DFT results

MgV$_4$Rh$_5$ (P4/mmm) by r2SCAN -> interband ε2 (0.5 eV) 56, interband ε2 (0.75 eV) 42, interband ε2 (1 eV) 46, interband ε2 (1.25 eV) 46, interband ε2 (1.5 eV) 44, interband ε2 (2 eV) 36
La3Ru4P4 (Immm) by r2SCAN -> interband ε2 (0.5 eV) 46, interband ε2 (0.75 eV) 37, interband ε2 (1 eV) 29, interband ε2 (1.25 eV) 22, interband ε2 (1.5 eV) 22, interband ε2 (2 eV) 18
Y3Pt2Zn3 (P-62m) by r2SCAN -> interband ε2 (3 eV) 9.5, interband ε2 (5 eV) 6.8
LaRhPtGa$_2$ (P4/nmm) by r2SCAN -> interband ε2 (3 eV) 10, interband ε2 (5 eV) 6.7
Ba3Ag4Ga4 (Immm) by r2SCAN -> interband ε2 (0.5 eV) 86, interband ε2 (0.75 eV) 51, interband ε2 (1 eV) 37, interband ε2 (1.25 eV) 28, interband ε2 (1.5 eV) 20, interband ε2 (2 eV) 9.4
YCu$_4$P$_3$ (P4/mmm) by r2SCAN -> interband ε2 (3 eV) 17, interband ε2 (5 eV) 8.8
Sc3RhO (Cmcm) by r2SCAN -> interband ε2 (3 eV) 10, interband ε2 (5 eV) 7.2
Hf$_2$Zr$_3$In$_3$ (Immm) by r2SCAN -> interband ε2 (0.5 eV) 63, interband ε2 (0.75 eV) 43, interband ε2 (1 eV) 37, interband ε2 (1.25 eV) 29, interband ε2 (1.5 eV) 27, interband ε2 (2 eV) 21
Ca5Ag4Au (P4/mmm) by r2SCAN -> interband ε2 (0.5 eV) 6.0, interband ε2 (0.75 eV) 2.9, interband ε2 (1 eV) 3.3, interband ε2 (1.25 eV) 4.1, interband ε2 (1.5 eV) 6.4, interband ε2 (2 eV) 7.1
Ca$_8$CuGa$_2$ (C2/m) by r2SCAN -> interband ε2 (0.5 eV) 53, interband ε2 (0.75 eV) 47, interband ε2 (1 eV) 30, interband ε2 (1.25 eV) 23, interband ε2 (1.5 eV) 20, interband ε2 (2 eV) 11
BaMgAg$_4$Zn$_2$ (R$\bar{3}$m) by r2SCAN -> interband ε2 (3 eV) 7.3, interband ε2 (5 eV) 3.4
RhGe$_2$Te$_2$Se$_2$ (C2/m) by r2SCAN+rVV10 -> interband ε2 (0.5 eV) 29, interband ε2 (0.75 eV) 18, interband ε2 (1 eV) 8.2, interband ε2 (1.25 eV) 4.8, interband ε2 (1.5 eV) 7.4, interband ε2 (2 eV) 21